## amorphous Si75Y25 oxide
r2SCAN+rVV10 results
remark: a learned potential made the glass
harmonic heat capacity (500 K): 0.792 J/(g K)
harmonic heat capacity (600 K): 0.838 J/(g K)

## Zr0.85Hf0.15O2 glass
r2SCAN+rVV10 results
remark: a learned potential made the glass
harmonic heat capacity (100 K): 0.160 J/(g K)
harmonic heat capacity (150 K): 0.252 J/(g K)
harmonic heat capacity (200 K): 0.325 J/(g K)
harmonic heat capacity (250 K): 0.378 J/(g K)
harmonic heat capacity (300 K): 0.416 J/(g K)
harmonic heat capacity (400 K): 0.464 J/(g K)

## Sn0.8In0.2O1.9 glass
r2SCAN+rVV10 results
remark: a learned potential made the glass
harmonic heat capacity (100 K): 0.156 J/(g K)
harmonic heat capacity (150 K): 0.233 J/(g K)
harmonic heat capacity (200 K): 0.293 J/(g K)
harmonic heat capacity (250 K): 0.338 J/(g K)
harmonic heat capacity (300 K): 0.370 J/(g K)
harmonic heat capacity (400 K): 0.412 J/(g K)

## As31Ge12Sb9Se48 glass
r2SCAN+rVV10 results
remark: a learned potential made the glass
harmonic heat capacity (500 K): 0.303 J/(g K)
harmonic heat capacity (600 K): 0.305 J/(g K)

## amorphous Al89Si11 oxide
r2SCAN+rVV10 results
remark: a learned potential made the glass
harmonic heat capacity (500 K): 1.01 J/(g K)
harmonic heat capacity (600 K): 1.07 J/(g K)

## amorphous Si95Al5 oxide
r2SCAN+rVV10 results
remark: a learned potential made the glass; the cells have voids
harmonic heat capacity (500 K): 0.971 J/(g K)
harmonic heat capacity (600 K): 1.04 J/(g K)

## non-crystalline Al19Si31Zr50
DFT-r2SCAN results
remark: a learned potential made the glass
harmonic heat capacity (500 K): 0.404 J/(g K)
harmonic heat capacity (600 K): 0.409 J/(g K)

## In0.55Zn0.24Sn0.21O1.485 glass
r2SCAN+rVV10 results
remark: a learned potential made the glass
harmonic heat capacity (100 K): 0.174 J/(g K)
harmonic heat capacity (150 K): 0.252 J/(g K)
harmonic heat capacity (200 K): 0.311 J/(g K)
harmonic heat capacity (250 K): 0.353 J/(g K)
harmonic heat capacity (300 K): 0.384 J/(g K)
harmonic heat capacity (400 K): 0.422 J/(g K)

## In2O3-Ga2O3-SnO2-ZnO glass (27.3 mol% SnO2, 21.2 mol% ZnO and 14.4 mol% Ga2O3, balance In2O3)
r2SCAN+rVV10 results
remark: a learned potential made the glass
harmonic heat capacity (500 K): 0.457 J/(g K)
harmonic heat capacity (600 K): 0.471 J/(g K)

## Ga26S74 glass
r2SCAN+rVV10 results
remark: a learned potential made the glass
harmonic heat capacity (100 K): 0.307 J/(g K)
harmonic heat capacity (150 K): 0.404 J/(g K)
harmonic heat capacity (200 K): 0.465 J/(g K)
harmonic heat capacity (250 K): 0.503 J/(g K)
harmonic heat capacity (300 K): 0.527 J/(g K)
harmonic heat capacity (400 K): 0.555 J/(g K)

## Si0.78B0.22OxNy glass (N/(N+O) = 0.7)
r2SCAN+rVV10 results
remark: a learned potential made the glass
harmonic heat capacity (100 K): 0.181 J/(g K)
harmonic heat capacity (150 K): 0.334 J/(g K)
harmonic heat capacity (200 K): 0.478 J/(g K)
harmonic heat capacity (250 K): 0.606 J/(g K)
harmonic heat capacity (300 K): 0.716 J/(g K)
harmonic heat capacity (400 K): 0.887 J/(g K)

## Ge30Sb16Se6Te48 glass
r2SCAN+rVV10 results
remark: a learned potential made the glass
harmonic heat capacity (100 K): 0.186 J/(g K)
harmonic heat capacity (150 K): 0.209 J/(g K)
harmonic heat capacity (200 K): 0.218 J/(g K)
harmonic heat capacity (250 K): 0.223 J/(g K)
harmonic heat capacity (300 K): 0.226 J/(g K)
harmonic heat capacity (400 K): 0.229 J/(g K)

## SiO2-TiO2-La2O3-SrO glass (27.2 mol% TiO2, 9.8 mol% SrO and 8.7 mol% La2O3, balance SiO2)
r2SCAN+rVV10 results
remark: a learned potential made the glass
harmonic heat capacity (100 K): 0.228 J/(g K)
harmonic heat capacity (150 K): 0.341 J/(g K)
harmonic heat capacity (200 K): 0.430 J/(g K)
harmonic heat capacity (250 K): 0.502 J/(g K)
harmonic heat capacity (300 K): 0.559 J/(g K)
harmonic heat capacity (400 K): 0.641 J/(g K)

## non-crystalline B16Fe65Hf19
DFT-r2SCAN results
remark: a learned potential made the glass
harmonic heat capacity (100 K): 0.178 J/(g K)
harmonic heat capacity (150 K): 0.237 J/(g K)
harmonic heat capacity (200 K): 0.271 J/(g K)
harmonic heat capacity (250 K): 0.292 J/(g K)
harmonic heat capacity (300 K): 0.306 J/(g K)
harmonic heat capacity (400 K): 0.322 J/(g K)

## amorphous Ge43Te33Se24
r2SCAN+rVV10 results
remark: a learned potential made the glass
harmonic heat capacity (500 K): 0.266 J/(g K)
harmonic heat capacity (600 K): 0.268 J/(g K)

## Sb8Se10Te82 glass
r2SCAN+rVV10 results
remark: a learned potential made the glass
harmonic heat capacity (500 K): 0.202 J/(g K)
harmonic heat capacity (600 K): 0.203 J/(g K)

## amorphous Si78C22 at 2.515 g/cm³
r2SCAN+rVV10 results
remark: a learned potential made the glass
harmonic heat capacity (100 K): 0.247 J/(g K)
harmonic heat capacity (150 K): 0.419 J/(g K)
harmonic heat capacity (200 K): 0.556 J/(g K)
harmonic heat capacity (250 K): 0.660 J/(g K)
harmonic heat capacity (300 K): 0.736 J/(g K)
harmonic heat capacity (400 K): 0.834 J/(g K)